Calculated properties

crystal	symmetry	case	method	remark	result
Ru4IrGa5	P4/mmm	-	r2SCAN	-	density of states at the Fermi energy 0.69 per eV per atom
hexagonal BaTiO3	P63/mmc	interstitial Ba	r2SCAN with HSE06 band edges	The perfect crystal gains by a distortion that a defect or a carrier set off in another calculation, so it is probably unstable at 0 K, and these numbers are for the undistorted form	ZPL position for hole capture by a center of charge +1 3.03 eV; Franck–Condon shift for hole capture at charge +1 0.85 eV; average phonon energy for hole capture in charge state +1 75 meV; lower-bound Huang-Rhys factor for capture of a hole by the defect with charge +1 11.3; classical activation barrier to radiationless hole capture at a centre of charge +1 1.41 eV; luminescence band maximum for radiative capture of a hole by the defect with charge +1 2.18 eV
La5Cu2Ag intermetallic	I4/mcm, #140	-	r2SCAN	-	bulk modulus of elasticity 41.6 GPa
Rb2SnTeS2	C2/m, #12	-	r2SCAN+rVV10	-	calculated min. direct gap 2.16 eV; calculated band gap with SOC 1.92 eV
SrCaIrAl intermetallic	R3m, #160	-	r2SCAN+rVV10	-	V_zz at the Sr nucleus -1.86 ×10²¹ V/m²; quadrupole asymmetry parameter for strontium 0.00; modulus of the strontium nuclear quadrupole coupling e²Qq/h 13.7 MHz; highest NQR transition frequency for Sr 2.29 MHz; V_zz at the Ca nucleus 0.23 ×10²¹ V/m²; quadrupole asymmetry parameter for calcium 0.00
ordered Ba0.2Sr0.8S	Immm, #71	free carriers (electrons)	HSE06 + SOC	-	Seebeck coefficient (1e+18 cm⁻³ doping, 300 K) -497 μV K⁻¹; Seebeck coefficient (1e+19 cm⁻³ doping, 300 K) -301 μV K⁻¹; Seebeck coefficient (1e+20 cm⁻³ doping, 300 K) -122 μV K⁻¹; Seebeck coefficient (1e+21 cm⁻³ doping, 300 K) -33 μV K⁻¹
dipotassium tungstate (K2WO4)	Fd-3m, #227	-	M08-SO	-	calculated direct band gap 9.008 eV
Fm-3m Al(100) on C2/m Lu2Si2O7(110)	-	-	r2SCAN+rVV10 with HSE06 band edges	this method failed a lab check: a barrier's change between two metals on one substrate	electron Schottky barrier 1.35 eV; hole Schottky barrier 5.37 eV